Computed values

r²SCAN predicts that tetragonal Ba₂Pt₄CuSn [I4̄2m, tetragonal] has a total magnetic moment of 0.00 μB/formula unit.

r²SCAN+rVV10 predicts that delafossite CoPdO₂ has a total magnetic moment of 0.00 μB/formula unit.

GGA-PBEsol predicts that tetragonal CoPd₄Ni₂Cu [P4mm, tetragonal] (remark: another spin order may be lower) has a total magnetic moment of 4.62 μB/formula unit.

PBEsol+SOC predicts that monoclinic BaCoS₂O₈ [C2/m, monoclinic] (remark: other calculations of this phase find no net moment) has a total magnetic moment of 3.00 μB/formula unit.

GGA-PBEsol gives EuMg2AgSi [I4mm] (remark: another spin order may be lower) a total magnetic moment of 6.92 μB/formula unit.

HSE06+D3 gives rhombohedral MgZn₄Te₅ [R3m, rhombohedral] a total magnetic moment of 0.00 μB/formula unit.

r²SCAN+rVV10 predicts that NpBr4 [C2/m] has a total magnetic moment of 3.0 μB/formula unit.

WC gives ErMg2 [P63/mmc] (remark: other calculations of this phase find no net moment) a total magnetic moment of 2.35 μB/formula unit.

r²SCAN+D4 predicts that rhombohedral Lu₂YC [R3̄m, rhombohedral] (remark: the magnetic order is undecided) has a total magnetic moment of 0.8 μB/formula unit.

r²SCAN gives orthorhombic LaZn [Cmcm, orthorhombic] a total magnetic moment of 0.3 μB/formula unit.

OFR2 gives CeSF [P4/nmm] a total magnetic moment of 0.97 μB/formula unit.

r²SCAN+rVV10 predicts that Pd5TlTe2 [I4/mmm] has a total magnetic moment of 0.00 μB/formula unit.

r²SCAN predicts that cubic Cu₂ZrIn [Fm3̄m, cubic] has a total magnetic moment of 0.00 μB/formula unit.

HSE gives trigonal Co₂NiAl₃ [P3m1, trigonal] (remark: another spin order may be lower) a total magnetic moment of 3.15 μB/formula unit.

r²SCAN gives monoclinic Hf₂Ti₃Ni₉In₅ [C2, monoclinic] a total magnetic moment of 0.00 μB/formula unit.

r²SCAN predicts that tetragonal RbSn₂Cl₅ [I4/mcm, tetragonal] has a total magnetic moment of 0.00 μB/formula unit.